{"compound": "Ni2InSb", "space_group": "No. 4", "method": "DFT (r2SCAN)", "remark": "doubtful", "unit-cell volume [Å³]": 133.4, "number of formula units Z": 2, "volume per atom [Å³]": 16.67}
{"compound": "HfZrW4", "space_group": "No. 216", "method": "MACE-MPA-0 (machine-learned potential)", "volume of the unit cell [Å³]": 447.9, "number of formula units Z": 4}
{"compound": "Mg30FeVO32", "space_group": "No. 123", "method": "r2SCAN+U", "unit-cell volume (64 atoms) [Å³]": 599.0}
{"compound": "Cd4HgS4Se", "space_group": "No. 160", "method": "PET-OMAD-S (machine-learned potential)", "cell volume V (hexagonal axes) [Å³]": 765.0, "number of atoms in the cell": 30}
{"compound": "Ba2Cu2AsSbF2", "space_group": "P4mm", "method": "DFT (PBEsol)", "cell volume [Å³]": 167.2, "number of atoms in the cell": 8}
{"compound": "Cu4Al2InBS8", "space_group": "No. 5", "method": "PBEsol+D3", "unit cell volume (Z = 2) [Å³]": 552.0}
{"compound": "Mg3Al2SiO8", "space_group": "Cm", "method": "DFT (PBEsol)", "unit cell volume (Z = 2) [Å³]": 279.1}
{"compound": "CsGeI3", "space_group": "R3m", "method": "DFT (r2SCAN)", "unit cell volume (hexagonal axes) [Å³]": 679.6, "number of formula units Z": 3}
{"compound": "SnGe3S4", "space_group": "No. 8", "method": "DFT (PBEsol)", "unit cell volume (16 atoms) [Å³]": 327.4}
{"compound": "Rb6CuF12", "space_group": "No. 148", "method": "DFT (r2SCAN)", "cell volume (hexagonal axes) [Å³]": 1175, "number of formula units Z": 3}
{"compound": "Sb2O3", "space_group": "No. 114", "method": "PET-OMat-S (machine-learned potential)", "cell volume (Z = 4) [Å³]": 393.7}
{"compound": "Nd2Pd3Pb5", "space_group": "No. 36", "method": "DFT (r2SCAN)", "cell volume (40 atoms) [Å³]": 981.6}
{"compound": "La2Rh2Ag", "space_group": "No. 71", "method": "DFT (r2SCAN)", "cell volume V [Å³]": 224.5, "number of atoms in the cell": 10}
{"compound": "MnCoPdNi", "space_group": "No. 25", "method": "DFT (PBE)", "volume of the unit cell [Å³]": 51.26, "number of atoms in the cell": 4}
{"compound": "Ag2CuAsSe4", "space_group": "No. 82", "method": "r2SCAN+rVV10", "unit-cell volume (16 atoms) [Å³]": 382.7}
{"compound": "MgZn2Te3", "space_group": "No. 44", "method": "PET-OMAD-S (machine-learned potential)", "unit cell volume [Å³]": 356.5, "number of formula units Z": 2}
{"compound": "C9H7N3OS", "space_group": "No. 2", "method": "HSE06+D3", "unit cell volume (42 atoms) [Å³]": 449.1}
{"compound": "RhAsS", "space_group": "P213", "method": "r2SCAN+rVV10", "unit cell volume [Å³]": 194.2, "number of atoms in the cell": 12}
{"compound": "Ba3SrCaO5", "space_group": "No. 8", "method": "vdW-DF3-opt2", "volume of the conventional unit cell [Å³]": 379.2, "number of formula units Z": 2}
{"compound": "δ-Pd2Al3", "space_group": "P-3m1", "method": "DFT (r2SCAN)", "unit-cell volume (Z = 1) [Å³]": 79.47}
{"compound": "SnMoO4F2", "space_group": "No. 47", "method": "RPBE", "unit-cell volume (Z = 1) [Å³]": 129.1}
{"compound": "Nb9Te2S3", "space_group": "No. 11", "method": "DFT (r2SCAN)", "unit cell volume [Å³]": 538.4, "number of atoms in the cell": 28}
{"compound": "CsRuTeO6", "space_group": "No. 74", "method": "DFT (r2SCAN)", "unit cell volume (Z = 4) [Å³]": 526.7}
{"compound": "Mn6Ti2C5", "space_group": "No. 166", "method": "DFT (PBE)", "unit-cell volume (hexagonal axes) [Å³]": 388.0, "number of formula units Z": 3}
{"compound": "Ba2MgF6", "space_group": "P-3m1", "method": "SevenNet-0 (machine-learned potential)", "volume of the conventional unit cell [Å³]": 135.2, "number of formula units Z": 1}
{"compound": "Hf3Zr3PtPd", "space_group": "R3", "method": "DFT (r2SCAN)", "cell volume V (hexagonal axes) [Å³]": 479.2, "number of atoms in the cell": 24}
{"compound": "Ti2NiAl3", "space_group": "No. 166", "method": "HISS", "unit cell volume (hexagonal axes) [Å³]": 261.6, "number of atoms in the cell": 18, "volume per atom [Å³]": 14.53}
{"compound": "NaCdP", "space_group": "No. 216", "method": "SOGGA", "volume of the conventional unit cell (12 atoms) [Å³]": 251.2}
{"compound": "HgZn2S3", "space_group": "No. 156", "method": "DFT-LDA", "unit cell volume [Å³]": 124.6, "number of atoms in the cell": 6, "volume per atom [Å³]": 20.77}
{"compound": "Rb2FeIr3As4", "space_group": "C222", "method": "DFT (PBEsol)", "cell volume (Z = 2) [Å³]": 433.9}
{"compound": "WCoRu", "space_group": "No. 44", "method": "optB88-vdW", "unit cell volume (6 atoms) [Å³]": 81.11}
{"compound": "YTiSi", "space_group": "No. 129", "method": "DFT (r2SCAN)", "unit cell volume [Å³]": 124.1, "number of formula units Z": 2}